{"formula": "FeRh4AuGa2", "sg": "P4/mmm", "xc": "HSE12s", "remark": "doubtful: it relaxed to a cell whose proportions differ from the given one's by over 8%; another spin order may be lower", "net moment [μB/formula unit]": 5.38}
{"formula": "lithium cyanamide", "sg": "I4/mmm, #139", "xc": "r²SCAN", "net moment [μB/formula unit]": 0.00}
{"formula": "Ba5YO6", "sg": "C2/m, #12", "xc": "r²SCAN", "net moment [μB/formula unit]": 0.00}
{"formula": "Tb5Ag2Sb", "sg": "I4/mcm, #140", "xc": "r2SCAN+rVV10", "remark": "4f moments left out", "net moment [μB/formula unit]": 0.00}
{"formula": "Li2MnCl4", "sg": "I-4, #82", "xc": "PBEsol", "remark": "another spin order may be lower", "net moment [μB/formula unit]": 5.00}
{"formula": "CeZnB5O10", "sg": "P21/c, #14", "xc": "r2SCAN+U", "net moment [μB/formula unit]": 1.00}
{"formula": "RuMo2Se4", "sg": "P-1", "xc": "r²SCAN", "net moment [μB/formula unit]": 0.00}
{"formula": "Co3O2(TeO3)", "sg": "P-1, #2", "xc": "r2SCAN+U+rVV10", "net moment [μB/formula unit]": 0.75}
{"formula": "CsCl-type CoFe", "xc": "r²SCAN", "net moment [μB/formula unit]": 4.74}
{"formula": "CoHfGeTe2", "sg": "P4/nmm, #129", "xc": "r²SCAN", "remark": "the magnetic order is undecided", "net moment [μB/formula unit]": 1.97}
{"formula": "Sc6CrRu5", "sg": "Cmmm, #65", "xc": "r²SCAN", "net moment [μB/formula unit]": 0.00}
{"formula": "skutterudite iridium triarsenide", "xc": "r2SCAN+rVV10", "net moment [μB/formula unit]": 0.00}
{"formula": "NaSnI3", "sg": "Imm2, #44", "xc": "r2SCAN+rVV10", "net moment [μB/formula unit]": 0.00}
{"formula": "Nd2Mo3O12", "sg": "C2/c, #15", "xc": "r²SCAN", "remark": "4f moments left out", "net moment [μB/formula unit]": 0.00}
{"formula": "Cs3Fe2O4", "sg": "Immm", "xc": "r2SCAN+rVV10", "net moment [μB/formula unit]": 0.00}
{"formula": "Sr4ZnCrO4(CO3)2", "sg": "C2, #5", "xc": "r2SCAN+U+rVV10", "net moment [μB/formula unit]": 0.00}
{"formula": "LaYGe2", "sg": "Amm2, #38", "xc": "r²SCAN", "net moment [μB/formula unit]": 0.23}
{"formula": "C16H24Cl4CuN2", "sg": "C2", "xc": "optB86b-vdW+U", "net moment [μB/formula unit]": 1.00}
{"formula": "Li2PbSn2", "sg": "I4mm", "xc": "r²SCAN", "net moment [μB/formula unit]": 0.00}
{"formula": "BaV2F6", "sg": "P-31m", "xc": "PBEsol+SOC", "remark": "not the ground state", "net moment [μB/formula unit]": 6.00}
{"formula": "Ba6As2NS", "sg": "P21/c", "xc": "r2SCAN+rVV10", "net moment [μB/formula unit]": 0.98}
{"formula": "DyNi2Si2", "sg": "I4/mmm, #139", "xc": "MGGAC", "remark": "other calculations of this phase find no net moment", "net moment [μB/formula unit]": 5.16}
{"formula": "MnCoPd2", "sg": "Pmmm, #47", "xc": "r²SCAN", "net moment [μB/formula unit]": 0.00}
{"formula": "NaLi2MnO4", "sg": "Pmn21, #31", "xc": "r2SCAN+U", "net moment [μB/formula unit]": 2.0}
{"formula": "HfMn8Al3", "sg": "P3m1, #156", "xc": "r²SCAN", "net moment [μB/formula unit]": 0.00}
{"formula": "MgMnNi4Au2N2", "sg": "I4/mmm, #139", "xc": "PBEsol", "remark": "not the ground state", "net moment [μB/formula unit]": 3.51}
{"formula": "ErAl2Si2", "sg": "P-3m1, #164", "xc": "r²SCAN", "remark": "4f moments left out", "net moment [μB/formula unit]": 0.00}
{"formula": "ThCo5", "sg": "P6/mmm, #191", "xc": "PBE", "net moment [μB/formula unit]": 6.2}
{"formula": "CsCaMg3P3", "sg": "Pmm2", "xc": "HSEsol", "net moment [μB/formula unit]": 0.00}
{"formula": "Pb6SiO8", "sg": "P63mc, #186", "xc": "r²SCAN", "net moment [μB/formula unit]": 0.00}
{"formula": "Sc2Nb7Ni", "sg": "P4/mmm, #123", "xc": "r²SCAN", "net moment [μB/formula unit]": 0.00}
{"formula": "KSn2S4", "sg": "C2/m", "xc": "r²SCAN", "net moment [μB/formula unit]": 0.00}